Computed values

intermetallic CaMgRhIn₃ (No. 51), Rh 3d5/2 core electrons by HSE06 → core-level binding energy referenced to the Fermi level 304.61 eV
rocksalt hafnium mononitride, Hf 4f core electrons, reference: hafnium, in space group 194 by r²SCAN → core-level binding energy referenced to the Fermi level 15.07 eV, BE shift 0.87 eV, core-level shift excluding final-state screening 0.80 eV, final-state relaxation component of ΔBE 0.07 eV
zirconium oxide (Zr₃O₂) (No. 167), O 1s core electrons, reference: IrO2, in space group 136 by r²SCAN → core-level binding energy referenced to the Fermi level 531.90 eV, BE shift 1.90 eV, core-level shift excluding final-state screening 1.34 eV, final-state relaxation component of ΔBE 0.56 eV
Co2FeSi (Fm-3m), Fe 2p core level, reference: LaFePO, in space group 129 by r²SCAN → core-level binding energy referenced to the Fermi level 707.87 eV, BE shift 1.07 eV, core-level shift excluding final-state screening 1.39 eV, final-state relaxation component of ΔBE -0.32 eV
intermetallic LaPt (No. 63), Pt 4f7/2 core electrons by HSE06 → core-level binding energy referenced to the Fermi level 70.46 eV
L12 TiPd₃, Pd 3d core electrons, reference: palladium, in space group 225 by r²SCAN → core-level binding energy referenced to the Fermi level 336.77 eV, BE shift 1.69 eV, core-level shift excluding final-state screening 1.16 eV, final-state relaxation component of ΔBE 0.52 eV
Ir2B3 (P63/mmc), Ir 4f core level, reference: iridium, in space group 225 by r²SCAN → core-level binding energy referenced to the Fermi level 61.33 eV, BE shift 0.53 eV, core-level shift excluding final-state screening 0.22 eV, final-state relaxation component of ΔBE 0.31 eV
hafnium telluride (Hf₅Te₄) (No. 87), Te 3d core electrons, reference: NiTe2, in space group 164 by r²SCAN → core-level binding energy referenced to the Fermi level 573.27 eV, BE shift 0.65 eV, core-level shift excluding final-state screening 0.04 eV, final-state relaxation component of ΔBE 0.61 eV
calcium nickel arsenide (CaNi₂As₂) (No. 139), As 3d core electrons, reference: arsenic, in space group 166 by r²SCAN → core-level binding energy referenced to the Fermi level 40.94 eV, BE shift -0.76 eV, core-level shift excluding final-state screening -0.58 eV, final-state relaxation component of ΔBE -0.18 eV
intermetallic Ca₃Hg (No. 62), Hg 4f core electrons, reference: mercury, in space group 166 by r²SCAN → core-level binding energy referenced to the Fermi level 99.99 eV, BE shift 0.09 eV, core-level shift excluding final-state screening 0.52 eV, final-state relaxation component of ΔBE -0.43 eV
NiPdSi2 (P21/m), Ni 2p core level, reference: NiAl, in space group 221 by r²SCAN → core-level binding energy referenced to the Fermi level 853.42 eV, BE shift 0.62 eV, core-level shift excluding final-state screening 0.69 eV, final-state relaxation component of ΔBE -0.07 eV
auricupride (Cu₃Au), Cu 2p core electrons, reference: copper, in space group 225 by r²SCAN → core-level binding energy referenced to the Fermi level 932.61 eV, BE shift -0.09 eV, core-level shift excluding final-state screening -0.22 eV, final-state relaxation component of ΔBE 0.13 eV
stannite-type copper cadmium tin selenide, Sn 3d core electrons, reference: white tin, in space group 141 by r²SCAN → core-level binding energy referenced to the Fermi level 486.33 eV, BE shift 1.43 eV, core-level shift excluding final-state screening 0.80 eV, final-state relaxation component of ΔBE 0.63 eV
titanium selenide (Ti₃Se₄) (No. 176), Ti 2p core electrons, reference: titanium, in space group 194 by r²SCAN → core-level binding energy referenced to the Fermi level 454.24 eV, BE shift 0.44 eV, core-level shift excluding final-state screening 0.65 eV, final-state relaxation component of ΔBE -0.21 eV